First-principles data

rutile titanium(IV) oxide, vanadium atom occupying a Ti lattice site by hybrid DFT (HSE06) → zero phonon line (electron capture at charge +1) 1.88 eV, relaxation energy (electron capture at charge +1) 1.22 eV, mean phonon energy (electron capture at charge +1) 79 meV, lower bound on the Huang Rhys factor (electron capture at charge +1) 15.4, classical barrier to nonradiative capture (electron capture at charge +1) 0.09 eV
Cu2Se (P-3m1), (0001) surface by DFT (r2SCAN) → surface ionization energy 4.7 eV
K2SmP2S7 (C2) by r²SCAN+rVV10 (remark: 4f levels left out) → calculated non-polar reference's band gap 2.40 eV
Y$_2$HfRh$_2$ (P4/mbm, tetragonal) by DFT (r2SCAN) → reflectance (450 nm) 56 %, reflectance (550 nm) 52 %, reflectance (633 nm) 50 %, reflectance (650 nm) 51 %
Zr$_3$Cu$_4$Si$_2$ (P$\bar{6}$2m, hexagonal) by r²SCAN, from the optical spectrum → plasma energy of the free electrons 2.12 eV
h-boron nitride (P6$_3$/mmc, hexagonal), (N$_{\mathrm{B}}$–N$_{\mathrm{B}}$) defect complex by hybrid DFT (HSE06) → binding energy (positive if they attract) (N_B(+1) + N_B(+1) → N_B–N_B(+2)) -1.18 eV, binding energy (positive if they attract) (N_B(0) + N_B(+1) → N_B–N_B(+1)) -0.10 eV, binding energy (positive if they attract) (N_B(0) + N_B(0) → N_B–N_B(0)) 0.08 eV
CaP3O9 (C2221) by r²SCAN shifted to the HSE06 gap → calculated onset above band gap 0.01 eV, onset of direct absorption at 10 per μm 0.99 eV, efficiency of an ideal solar cell 0.5 μm thick by direct absorption 28.8 %
SrMgCu2Zn2 (P-3m1) by hybrid DFT (HSE06) → lowest optical phonon at the zone centre (negative if imaginary) 80.98 cm⁻¹
SrLaFeMoO6 (P21) by DFT (r2SCAN) → net moment 0.3 μB per atom
Pt (100) [Fm$\bar{3}$m] grown on NbRh$_3$ (100) [Pm$\bar{3}$m], coincidence cell 2 by r²SCAN+rVV10 → work of separation 6.75 J/m², shortest distance across 2.73 Å, contact potential 0.897 eV
Ba3SbO6 (R-3) by DFT (r2SCAN) → Curie temperature 85 K, mean field temperature 135 K, Curie Weiss temperature 135 K, magnon bandwidth 594 meV
film of Rh (111) on LaGaO$_3$ (120) by r²SCAN+rVV10 → spacing 1.87 Å
VMoTeSe$_3$ (P3m1, trigonal) by r²SCAN+rVV10 (remark: metallic, and in good metals electrons carry most of the heat) → bulk over shear modulus 1.60, longitudinal sound speed 3.55 km/s, transverse sound speed 2.07 km/s, mean sound speed 2.30 km/s, Debye temperature 245 K, minimum lattice thermal conductivity 0.55 W/(m K)
Ti6RhGa5 (P4/mmm) by DFT (r2SCAN) (remark: the magnetic order is undecided) → largest atomic moment 0.31 μB, magnetisation 0.04 T, size of the spin polarisation at Fermi level 2 %, lead of parallel spins over the best other order -1 meV per magnetic atom
Cr (Im-3m), dilute Ag solute by DFT (r2SCAN) (remark: it replaces Cr) → heat of solution from its element 1.80 eV, heat of solution at saturation 1.80 eV, change of volume 11.3 Å³ per solute atom, solute moment 0.2 μB
Hf$_2$V$_3$Pt (R$\bar{3}$m, rhombohedral) by DFT (r2SCAN) → net moment 0.0 μB per atom